DFT results

crystal	space group	functional	result
La3Co	Pnma	r2SCAN	magnetic polarization J 0.044 T; electron spin polarisation at ε_F 25 %
gadolinium palladium germanide (GdPd2Ge)	Pnma	r2SCAN	magnetic polarization J 1.13 T; electron spin polarisation at ε_F 21 %
Ce2CI2	R-3m	r²SCAN+rVV10	magnetic polarization J 0.16 T; electron spin polarisation at ε_F 81 %
MnNi3Na6Sb2O12	P2	r²SCAN+U	magnetic polarization J 0.13 T
sodium actinium neptunium chloride (Na2AcNpCl8)	P2/m	r²SCAN+rVV10	magnetic polarization J 0.15 T
Nb-Mn-Zn compound Nb3Mn8Zn	Cm	r2SCAN	magnetic polarization J 0.060 T; electron spin polarisation at ε_F 15 %
Ba-Pd-Ga compound Ba8PdGa2	C2/m	r²SCAN+rVV10	magnetic polarization J 0.011 T; electron spin polarisation at ε_F -9 %
Hf-Fe-Pt compound Hf2FePt	P4/mmm	r2SCAN	magnetic polarization J 0.18 T; electron spin polarisation at ε_F 20 %
SrFeF6	P-1	r²SCAN+U	magnetic polarization J 0.46 T
orthorhombic perovskite NbEuO3	-	r2SCAN	magnetic polarization J 1.23 T; electron spin polarisation at ε_F 7 %
Nb2FeNi3	P63/mmc	r2SCAN	magnetic polarization J 0.61 T; electron spin polarisation at ε_F 45 %
rubidium strontium plutonium bromide (Rb2SrPuBr6)	P21/c	r²SCAN+U	magnetic polarization J 0.18 T
EuSrBr2F2	P4mm	r²SCAN+rVV10	magnetic polarization J 0.64 T
K2UCl6	P-1	r²SCAN+U	magnetic polarization J 0.080 T
SrMn3Cr4O12	Im-3	r²SCAN+U	magnetic polarization J 1.34 T; electron spin polarisation at ε_F 100 %
cesium rubidium fluoride (CsRbF3)	Cm	r2SCAN	magnetic polarization J 0.10 T